Calculated properties

crystal, space group, method, result
Cs4CuGe2O7, No. 2, r2SCAN+U, field gradient Vzz (Cu) -5.63 ×10²¹ V/m²; field gradient's asymmetry (Cu) 0.27; quadrupole coupling size (Cu) 29.9 MHz; highest NQR line (Cu) 15.1 MHz; field gradient Vzz (Ge) -10.3 ×10²¹ V/m²; field gradient's asymmetry (Ge) 0.60
Sn2SbO6, No. 136, DFT-r2SCAN, field gradient Vzz (Sn) 6.17 ×10²¹ V/m²; field gradient's asymmetry (Sn) 0.50; field gradient Vzz (Sb) 4.56 ×10²¹ V/m²; field gradient's asymmetry (Sb) 0.58; quadrupole coupling size (Sb) 59.9 MHz; highest NQR line (Sb) 17.0 MHz